{"formula": "CrVO4-type PVO4", "sg": "Cmcm", "xc": "PBE", "remark": "not the ground state", "cell volume V [Å³]": 266.7, "number of formula units Z": 4, "volume per atom [Å³]": 11.11}
{"formula": "Ni5Sn", "sg": "Cmmm", "xc": "PET-OMat-S (machine-learned potential)", "unit cell volume (Z = 2) [Å³]": 146.1}
{"formula": "CoFe intermetallic", "sg": "R-3m", "xc": "PBEsol", "unit cell volume (hexagonal axes, Z = 3) [Å³]": 65.64}
{"formula": "MgO", "sg": "Fm-3m", "xc": "r2SCAN+D3(BJ)-ATM", "unit cell volume (8 atoms) [Å³]": 73.62}
{"formula": "face-centered cubic Pd", "xc": "SevenNet-l3i5 (machine-learned potential)", "unit cell volume (4 atoms) [Å³]": 61.85}
{"formula": "Pb3Zr2SnO9 (lead zirconium tin oxide)", "sg": "Pm", "xc": "PBEsol", "unit-cell volume (15 atoms) [Å³]": 213.9, "volume per atom [Å³]": 14.26}
{"formula": "La5NiZn4", "sg": "P4/mmm", "xc": "r2SCAN", "unit-cell volume [Å³]": 255.2, "number of formula units Z": 1, "volume per atom [Å³]": 25.52}
{"formula": "HgGaTeI3", "sg": "P1", "xc": "r2SCAN+rVV10", "volume of the unit cell (6 atoms) [Å³]": 233.3, "volume per atom [Å³]": 38.88}
{"formula": "MgY2Rh intermetallic", "sg": "P4/mmm", "xc": "r2SCAN", "volume of the conventional unit cell (Z = 1) [Å³]": 95.99}
{"formula": "Zr2Se5S", "sg": "P-1", "xc": "r2SCAN+rVV10", "unit cell volume (16 atoms) [Å³]": 375.0}
{"formula": "Na3AlF6", "sg": "Fm-3m", "xc": "PBEsol", "volume of the conventional unit cell (40 atoms) [Å³]": 501.0}
{"formula": "RbLuS2", "sg": "P63/mmc", "xc": "r2SCAN+rVV10", "unit cell volume [Å³]": 207.4, "number of formula units Z": 2}
{"formula": "Sc5InN6", "sg": "C2/m", "xc": "r2SCAN", "volume of the unit cell (24 atoms) [Å³]": 280.2}
{"formula": "cubic BSb", "xc": "RPBE", "unit cell volume [Å³]": 149.7, "number of formula units Z": 4, "volume per atom [Å³]": 18.71}
{"formula": "Hf2O (hafnium oxide)", "sg": "P-3m1", "xc": "HSE06", "unit cell volume [Å³]": 46.02, "number of atoms in the cell": 3, "volume per atom [Å³]": 15.34}
{"formula": "Sr3Fe2PbO9 (strontium iron lead oxide)", "sg": "P-3m1", "xc": "PBEsol", "cell volume V [Å³]": 183.8, "number of atoms in the cell": 15}
{"formula": "Ba3SnO5 (barium tin oxide)", "sg": "I4cm", "xc": "r2SCAN+rVV10", "volume of the unit cell (Z = 4) [Å³]": 658.8}
{"formula": "In6P2AsSb3", "sg": "Pmm2", "xc": "PET-OMAD-S (machine-learned potential)", "volume of the unit cell [Å³]": 362.8, "number of formula units Z": 1}
{"formula": "BaAg2O2 (barium silver oxide)", "sg": "I41/amd", "xc": "r2SCAN", "unit-cell volume (Z = 4) [Å³]": 370.8, "volume per atom [Å³]": 18.54}
{"formula": "NbRu4Mo intermetallic", "sg": "P-6m2", "xc": "PBEsol", "unit cell volume (6 atoms) [Å³]": 86.50}
{"formula": "B2 PdLi", "xc": "PBE", "unit-cell volume (2 atoms) [Å³]": 26.91, "volume per atom [Å³]": 13.45}
{"formula": "löllingite-type RuAs2", "xc": "PBEsol", "cell volume V (Z = 2) [Å³]": 99.44}
{"formula": "MgNiTe (magnesium nickel telluride)", "sg": "F-43m", "xc": "r2SCAN", "cell volume (Z = 4) [Å³]": 222.2, "volume per atom [Å³]": 18.52}
{"formula": "Cd4S3Te", "sg": "Cm", "xc": "r2SCAN+rVV10", "volume of the unit cell [Å³]": 435.3, "number of formula units Z": 2}